1. (010)-oriented Nd3Ni2Sn7 surface in Cmmm, #65, terminated by half a plane of NdSn, with 2 Sn beneath: r²SCAN outer atoms move out from slab middle (Sn) -0.30 Å, outer atoms move out from slab middle (Nd) -0.34 Å
2. SrMoAsO6 in P312: r2SCAN+U quadrupole coupling size (Mo) 6.87 MHz, highest NQR line (Mo) 2.06 MHz, field gradient Vzz (As) 0.30 ×10²¹ V/m², field gradient's asymmetry (As) 0.48, quadrupole coupling size (As) 2.22 MHz, highest NQR line (As) 1.15 MHz
3. Y2NbRu5Si2 in P4/mbm: r²SCAN field gradient Vzz (Y) 9.00 ×10²¹ V/m², field gradient's asymmetry (Y) 0.58, field gradient Vzz (Nb) -1.76 ×10²¹ V/m², field gradient's asymmetry (Nb) 0.00, quadrupole coupling size (Nb) 13.6 MHz, highest NQR line (Nb) 2.26 MHz
4. VTe2 in P-3m1: rVV10 energy of formation -0.24 eV per atom
5. Ba2Bi2O5 in P2_1/c, #14, substitutional Ni on the Bi site (NiBi): HSE06 zero phonon line (electron capture at charge 0) 2.05 eV, relaxation energy (electron capture at charge 0) 1.30 eV, mean phonon energy (electron capture at charge 0) 53 meV, lower bound on the Huang Rhys factor (electron capture at charge 0) 24.4, classical barrier to nonradiative capture (electron capture at charge 0) 0.11 eV, emission peak if radiative (electron capture at charge 0) 0.75 eV
6. HoNiO3 in Pnma, #62: r²SCAN depth of absorption at 30.4 nm by TDDFT 9.2 nm, depth of absorption at 58.4 nm by TDDFT 6.9 nm, reflectance at 30.4 nm by TDDFT 3.7 %, reflectance at 58.4 nm by TDDFT 10.6 %
7. amorphous FeZrSi alloy (atomic ratio Fe:Zr:Si = 72:13:15): r²SCAN (remark: a learned potential made the glass; this method failed its lab check) vibrational thermal conductivity at 300 K 0.74 W/(m K)
8. HfTi2Ni2Pd2As4 in Pm, #6: HSE06 with spin–orbit coupling undoped Seebeck coefficient (best conducting, 300 K) -12 μV/K, undoped Seebeck coefficient (best conducting, 600 K) 11 μV/K, undoped Seebeck coefficient (best conducting, 900 K) 32 μV/K, undoped Seebeck coefficient (second, 300 K) -14 μV/K, undoped Seebeck coefficient (second, 600 K) -38 μV/K, undoped Seebeck coefficient (second, 900 K) -47 μV/K
9. Cu5Al3 in Cmmm, on the lattice of Ag5Al3: r²SCAN theoretical band gap 0.00 eV
10. MoNiP8 in P-31c: r²SCAN bulk modulus 146 GPa
11. C18H20N2O14S2 in P-1, #2: r2SCAN+rVV10 gap slope with pressure 62.1 meV/GPa, theoretical gap slope with log volume -1.07 eV, theoretical least direct gap slope with log volume -1.12 eV, hydrostatic bulk modulus 17.3 GPa
12. Sr2NbO4 in I4/mmm, #139: PBEsol+DMFT at 600 K magnetic ions' share of the states at the poorer edge of the gap by DMFT, taken as 0 if there is no gap or a wide band sets it 0.00 %
13. (11-2)-oriented Ta11MoSi24 surface in C2, #5: r²SCAN surface energy 2.09 J/m²
14. FeAsP in Pmn2_1, #31: r2SCAN shifted to the HSE06 gap theoretical onset above band gap 0.48 eV, onset of direct absorption at 10 per μm 2.27 eV, direct absorption at 589 nm 5.4 per μm, efficiency of an ideal solar cell 0.5 μm thick by direct absorption 17.1 %
15. Hf2MoO6 in P-1, at 300 K: r2SCAN+U lattice thermal conductivity 19 W/(m K), isotopically pure lattice thermal conductivity 20 W/(m K), lattice thermal conductivity in 100 nm grains 11 W/(m K), lattice thermal diffusivity 7.0 mm²/s, isochoric heat capacity 2.79 MJ/(m³ K), heat capacity weighted anharmonic linewidth percent of frequency 1.3
16. C4Br2F6Te in C2/c, #15, under 4.5 GPa: HSE06+D3 longest distance from F to its first shell of neighbours 1.335 Å, change in volume -23.01 %
17. Mn2ScTaO6 in P21/c: HSE06 theoretical band gap 4.29 eV
18. Cu2O in Pn-3m, F on O's site: r2SCAN with HSE06 band edges unpaired electrons (charge +1) 0.00, unpaired electrons (charge 0) 1, unpaired electrons (charge -1) 0.00
19. thortveitite-type Mn2P2O7: r2SCAN+U mean electron mass 0.51 electron masses
20. GaPbO3 in P-31m, #162: LDA volume 15.1 Å³ per atom
21. Ti3O5(SeO3) in P1, #1, n-type carriers: HSE06 with spin–orbit coupling Seebeck coefficient at 900 K (doping 1e+18 per cm³) -750 μV/K, Seebeck coefficient at 900 K (doping 1e+19 per cm³) -552 μV/K, Seebeck coefficient at 900 K (doping 1e+20 per cm³) -355 μV/K, Seebeck coefficient at 900 K (doping 1e+21 per cm³) -168 μV/K
22. HfMoO4 in C2/m, #12: r2SCAN+U (remark: without LO-TO splitting) top optical phonon 795 cm⁻¹
23. orthorhombic ZnGeN2 in Pna21, Zn vacancy: r2SCAN with HSE06 band edges transition level above valence band (-1/-2) 1.45 eV, transition level below conduction band (-1/-2) 1.80 eV
24. MgCu2Ga in P6_3/mmc, #194: r²SCAN shear modulus 59.0 GPa, Young's modulus 147 GPa, Poisson ratio 0.25, density 6.26 g/cm³, hydrostatic bulk modulus 95.9 GPa, universal anisotropy index 0.10